First-principles data

At the r2SCAN+rVV10 level, Sb2Te3 (P-3m1) shows an ionization potential (IP) of the isolated layer of 5.10 eV, a monolayer electron affinity of 4.20 eV, a layer thickness between outermost atomic planes of 7.37 Å, a layer strain upon isolation from the bulk of 0.0 %, a layer-to-layer distance in the crystal of 10.58 Å and a nearest atom-pair distance across the interlayer gap of 4.04 Å.
At the r2SCAN+rVV10 level, BiPaS4 (P2/m, No. 10) shows an ionization potential (IP) of the isolated layer of 6.84 eV, a monolayer electron affinity of 5.01 eV, a layer thickness between outermost atomic planes of 2.88 Å, a layer strain upon isolation from the bulk of 0.0 %, a layer-to-layer distance in the crystal of 5.82 Å and a nearest atom-pair distance across the interlayer gap of 3.65 Å.